BaTaSe3 [P63/mmc]
functional: PBE
magnetic moment: 0.00 Bohr magnetons per atom